With SevenNet-0 (machine-learned potential), we obtain for Mn2CoAl2B2 in Cmmm (remark: doubtful: it relaxed to a cell whose proportions differ from the given one's by over 8%) a volume of the unit cell (Z = 2) of 138.3 Å³ and a volume per atom of 9.879 Å³.
Calculations on MgIn2ZrN4 in I-42m with r2SCAN yield a volume of the unit cell of 238.2 Å³ and a number of formula units Z of 2.